crystal  symmetry  method  result
Li₂ZrWO₆  R3  DFT (PBE)  unit-cell volume (hexagonal axes) 331.7 Å³; number of atoms in the cell 30
Ni₂Be₁₂C₃  I4/mmm  r2SCAN meta-GGA  unit-cell volume 254.3 Å³; number of atoms in the cell 34
LiZr₂TcIn₂  P4/mmm  DFT (PBEsol)  unit-cell volume (6 atoms) 114.2 Å³
NiMnO₂(OH)₂  Fdd2  r2SCAN meta-GGA  unit-cell volume 481.9 Å³; number of atoms in the cell 64
CZGeS  P4̄2m  r2SCAN meta-GGA  unit-cell volume (8 atoms) 155.0 Å³
Ti₂PdAu₃  P4mm  HSE06 hybrid DFT  unit-cell volume (6 atoms) 97.57 Å³; volume per atom 16.26 Å³
HfVO₄  I4̄m2  DFT (PBE)  unit-cell volume (Z = 2) 151.1 Å³; volume per atom 12.59 Å³
Ca₃ZnO₄  Cmmm  MACE-MPA-0 (machine-learned potential)  unit-cell volume (16 atoms) 210.1 Å³
titanium monosilicide  R3̄m  DFT (PBE)  unit-cell volume (hexagonal axes, 6 atoms) 90.72 Å³
Mn₃Pt  P4̄m2  DFT (PBEsol)  unit-cell volume (Z = 1) 50.39 Å³; volume per atom 12.60 Å³
NiCu₂In  P4/mmm  vdW-DF-C09  unit-cell volume 52.98 Å³; number of formula units Z 1
Bi₄Sb₂S₉  Cm  r²SCAN+D3(BJ)  unit-cell volume 764.8 Å³; number of formula units Z 2